{"formula": "double perovskite Ba2ZnMoO6", "xc": "r²SCAN+rVV10", "integrated infrared intensity per unit volume over the 770–1250 cm⁻¹ region [km/mol per Å³]": 0.00}
{"formula": "tetragonal Y5RhAg4", "sg": "P4/mmm, No. 123", "xc": "r2SCAN", "intraband plasma frequency [eV]": 4.45, "Fermi velocity vF (rms) [×10⁵ m/s]": 5.27, "electrical resistivity times electron MFP [×10⁻¹⁶ Ω m²]": 13.8, "minimum unscreened plasma frequency [eV]": 3.80, "maximum plasma energy ħω_p [eV]": 4.74, "electrical resistivity times electron mean free path (ρ·λ) for transport along the best axis [×10⁻¹⁶ Ω m²]": 12.0}
{"formula": "BiPaS4", "sg": "P2/m", "xc": "r²SCAN+rVV10", "distance to the convex hull [meV/atom]": 38, "cohesive energy per atom [eV atom⁻¹]": 4.81, "ρ [g/cm³]": 5.75, "formation energy with SOC [eV atom⁻¹]": -1.138}
{"formula": "orthorhombic InAl4Sb5", "sg": "Imm2, No. 44", "case": "oxygen-on-antimony substitution (O_Sb), 2b lattice site, (x, y, z) = (0, 0.5, 0.22), growth limit where this defect forms most easily", "xc": "r²SCAN+rVV10 with HSE06 band edges", "defect formation energy at mid-gap [eV]": 2.29}
{"formula": "trigonal LaCoSeO6", "sg": "P312, No. 149", "xc": "r²SCAN+U shifted to the HSE06 gap", "threshold energy for direct absorption of 1 per micrometer [eV]": 4.52, "computed excess of the optical onset over the energy gap [eV]": 0.20, "threshold energy for direct absorption of 10 per micrometer [eV]": 4.77, "direct contribution to the absorption coefficient at 589 nm [per μm]": 0.00, "ideal solar cell efficiency for a 0.5 μm thick absorber with direct absorption only [%]": 0.0}
{"formula": "trigonal LaPtSbO6", "sg": "P312, No. 149", "case": "+1.6% biaxial strain in (0001), no Poisson relaxation", "xc": "LDA", "strain energy per atom [meV/atom]": 8.239, "mean biaxial stress (tension positive) [GPa]": 6.230}
{"formula": "scheelite-type calcium selenate", "case": "oxygen vacancy (V_O)", "xc": "r²SCAN with HSE06 band edges", "remark": "further charges may be stable", "emission linewidth at 300 K for electron capture by the +2 charge state [eV]": 1.01}
{"formula": "Ag5Si", "sg": "Amm2", "xc": "AM05", "V/N [A^3/atom]": 16.4}
{"formula": "tetragonal MgIrGa5", "sg": "P4/mmm, No. 123", "xc": "r2SCAN", "real part of the dielectric constant at a wavelength of 633 nm": -0.82, "optical dielectric constant (imaginary part, 633 nm)": 34}
{"formula": "monoclinic Sr3Sc2MoO9", "sg": "C2/m, No. 12", "xc": "r2SCAN", "ρ [g/cm³]": 5.04}
{"formula": "tetragonal Ti2Ir5ZnB2", "sg": "P4/mbm, No. 127", "xc": "r2SCAN", "intraband plasma frequency [eV]": 2.23, "Fermi velocity vF (rms) [×10⁵ m/s]": 3.49, "electrical resistivity times electron MFP [×10⁻¹⁶ Ω m²]": 37.4, "minimum unscreened plasma frequency [eV]": 0.68, "maximum plasma energy ħω_p [eV]": 3.74, "electrical resistivity times electron mean free path (ρ·λ) for transport along the best axis [×10⁻¹⁶ Ω m²]": 14.0}
{"formula": "PuRh3B2", "sg": "P6/mmm", "xc": "r2SCAN", "ρ [g/cm³]": 12}
{"formula": "SrHg (111) on a CaMg2As2 (0001) substrate", "xc": "r²SCAN+rVV10 with HSE06 band edges", "remark": "this method failed a lab check: a barrier's change between two metals on one substrate", "Ec − EF at the interface [eV]": 0.939, "EF − Ev at the interface [eV]": 0.903}
{"formula": "monoclinic K4BiNp3O12", "sg": "C2/m, No. 12", "xc": "r2SCAN", "spacing between the uppermost valence band and the next one of like spin [eV]": 0.39}
{"formula": "orthorhombic Sr3CaO4", "sg": "Cmmm, No. 65", "case": "terbium-on-calcium substitution (Tb_Ca)", "xc": "r²SCAN with HSE06 band edges", "remark": "4f levels left out", "donor level (0/+) above Ev [eV]": 4.79, "donor level (0/+) below Ec [eV]": 0.02}
{"formula": "cubic ZrPtZnIn", "sg": "F-43m, No. 216", "xc": "SevenNet-l3i5 (machine-learned potential)", "elastic constant C11 [GPa]": 106.4, "elastic constant C12 [GPa]": 110.8, "elastic constant C44 [GPa]": 32.19}
{"formula": "orthorhombic Ti5As3", "sg": "Pnma, No. 62", "xc": "r2SCAN", "N_3d(EF) of Ti in states/(eV·Ti atom)": 1.03, "N_4s(EF) of As in states/(eV·As atom)": 0.006, "N_4p(EF) of As in states/(eV·As atom)": 0.088}
{"formula": "rhombohedral HfTeHI", "sg": "R3m, No. 160", "case": "freestanding sheet, 3 layers thick", "xc": "LDA", "cleaving energy [J/m^2]": 0.36}
{"formula": "tetragonal BiCrWO6", "sg": "P4_2nm, No. 102", "case": "T/K = 300", "xc": "r²SCAN+U", "third- to second-order force ratio F3/F2 in percent at classical thermal displacements": 14, "four-phonon percentage of the total scattering rate of heat-carrying phonons": 11, "tunnelling contribution as a percentage of thermal conductivity": 17}
{"formula": "Al (110) on a TlBr (110) substrate, coincidence cell 3", "xc": "r²SCAN+rVV10 with HSE06 band edges", "remark": "this method failed a lab check: a barrier's change between two metals on one substrate", "Ec − EF at the interface [eV]": -0.0654, "EF − Ev at the interface [eV]": 1.92}
{"formula": "monoclinic KCr5O8", "sg": "C2/m, No. 12", "xc": "r²SCAN+U", "mean Bader charge on potassium atoms [e]": 0.88, "mean Bader charge on chromium atoms [e]": 1.82, "mean Bader charge on oxygen atoms [e]": -1.25}
{"formula": "monoclinic CaAgZnCl5", "sg": "C2/c, No. 15", "xc": "r²SCAN+rVV10", "ΔEf [eV atom⁻¹]": -1.70}
{"formula": "Y2In2S", "sg": "R-3m", "case": "+2% biaxial strain in the (0001) plane", "xc": "HSE06", "min. optical phonon freq. at Γ (imag. as negative) [cm-1]": 45.53}
{"formula": "monoclinic AuRh2Te4", "sg": "C2/m, No. 12", "xc": "r2SCAN", "density of states at the Fermi energy [per eV per atom]": 0.36}